{"formula": "Nb2Pd2Pt", "sg": "Immm, #71", "xc": "DFT-r2SCAN", "calculated energy gap [eV]": 0.00}
{"formula": "Li2Sr2UTe5", "sg": "C2/m", "xc": "DFT-HSE06", "calculated energy gap [eV]": 1.53}